DFT results

delafossite LaCuO$_2$ (space group R$\bar{3}$m) was studied in MACE-MPA-0 (machine-learned potential), where its unit-cell volume (hexagonal axes) equals 221.1 Å³ and its number of atoms in the cell equals 12. RbSnTe$_3$ (space group P$\bar{1}$) was studied in r2SCAN+rVV10, where its unit-cell volume equals 400.0 Å³ and its number of atoms in the cell equals 10. Ti$_5$VCN$_5$ (space group P3m1) was studied in vdW-DF2, where its unit-cell volume equals 120.9 Å³ and its number of formula units Z equals 1. YBi$_2$I$_3$ (space group P31m) was studied in r2SCAN+rVV10, where its unit-cell volume (Z = 2) equals 602.6 Å³.